[r²SCAN] palladium platinum antimonide Pd2Pt9Sb (P4/mmm): Sb quadrupolar coupling magnitude = 31.1 MHz, max. NQR freq. (Sb) = 9.34 MHz